With r²SCAN+rVV10, we obtain for recoil-free γ-ray resonance absorption by osmium-189 in OsC4O4Cl2 (No. 15) an Os Mössbauer isomer shift with respect to the ¹⁸⁹Ir source of -0.03 mm/s. Calculations on the 189Os Mössbauer spectrum of Ca2OsO6 (P42/mnm) with r²SCAN yield an Os Mössbauer isomer shift with respect to the ¹⁸⁹Ir source of -2.78 mm/s.